First-principles data

| crystal | space group | case | theory | remark | result |
|---|---|---|---|---|---|
| ordered Rb0.5Li0.5Te0.5S1.5 | #63 | - | r2SCAN+rVV10 | - | electron mass (along c) 0.052 m_e; electron mass (along a) 1.5 m_e |
| Sr6Mg5In | #65 | - | r2SCAN | - | interband ε2 (3 eV) 5.1; interband ε2 (5 eV) 1.5 |
| a-Al42.86O42.86N14.29 | - | La-for-Al substitution (LaAl), mean over sites | HSE06 | this method missed its lab check in oxides; a learned potential made the glass; only 2 of 6 sites gave a value | vertical level above valence band (charge 0 to +1) -0.24 eV; vertical level below conduction band (charge 0 to +1) 4.87 eV; vertical level above valence band (charge -1 to 0) 3.72 eV; vertical level below conduction band (charge -1 to 0) 1.00 eV |
| SrCu2O4 | #88 | native Sr interstitial (Sr_i) | r2SCAN with HSE06 band edges | further charges may be stable | unpaired electrons (charge +2) 0.00; unpaired electrons (charge +1) 1; unpaired electrons (charge 0) 0.00 |